Calculated properties

| crystal | space group | functional | result |
|---|---|---|---|
| ZrSiO4 | I41/amd | PBE0 | total magnetic moment 0.00 μB per formula unit |
| hexagonal MgPo (magnesium polonide) | P6$_{3}$mc | HSEsol | net moment per formula unit 0.00 μB |
| K2TlMnBr6 | P-1 | r²SCAN+U+rVV10 | net magnetic moment 0.00 μB/formula unit |
| In2ZrBr3Cl3 | Cm | r²SCAN+rVV10 | total magnetic moment 0.00 μB/formula unit |
| PtI2 | P41212 | r²SCAN+rVV10 | net magnetic moment per formula unit 0.00 μB |
| trigonal BaAc$_{2}$GeSe$_{2}$ | P-3m1 | r²SCAN+rVV10 | magnetic moment per formula unit 0.00 μB |
| L10 FeCo | P4/mmm | PBEsol+SOC | magnetic moment 4.50 μB per formula unit |
| NaCdP | P63mc | r²SCAN+rVV10 | net magnetic moment per formula unit 0.00 μB |